DFT results

r2SCAN predicts that Hf2Mn4Ga3C3 (C2/c) has a P(E_F) of -2 %.